Calculated properties

La2InGaO6 (C2/m) | rVV10 (remark: doubtful: it includes the strain energy of another functional's geometry) | E_mix (ref. LaInO3 and LaGaO3, both Imma) 11.10 meV per atom